{"compound": "Ba2AgAuBi2", "space_group": "P-6m2", "method": "r²SCAN", "atomic volume [Å3/atom]": 33}
{"compound": "Mg2PbAs2", "space_group": "P-3m1", "method": "HSE06", "calculated Eg (direct) [eV]": 0.88}
{"compound": "Ga3YN4", "space_group": "Cm", "method": "r²SCAN", "me* [m_0]": 0.18}
{"compound": "KMg2Au4", "space_group": "I4/mmm", "method": "PBE", "atomic volume [Å3/atom]": 21}